DFT results

RbDyO2 [R-3m], Zr-on-Dy substitution (Zr_Dy); r2SCAN with HSE06 band edges (remark: further charges may be stable); unpaired electron count excluding 4f shells at charge +1 0.00; unpaired electron count excluding 4f shells at charge 0 1
CsTmZnTe3 [Cmcm], Cs on the Tm site (Cs_Tm); r2SCAN+rVV10 with HSE06 band edges (remark: further charges may be stable); unpaired electron count excluding 4f shells at charge -1 1; unpaired electron count excluding 4f shells at charge -2 0.00
chalcopyrite MgSnP2, Gd-on-Mg substitution (Gd_Mg); r2SCAN with HSE06 band edges (remark: further charges may be stable); unpaired electron count excluding 4f shells at charge +1 0.00; unpaired electron count excluding 4f shells at charge 0 1
CuMg2AlSe4 [I-42m], Er on Cu's site; r2SCAN with HSE06 band edges; unpaired electron count excluding 4f shells at charge +2 0.00; unpaired electron count excluding 4f shells at charge +1 1; unpaired electron count excluding 4f shells at charge 0 0.00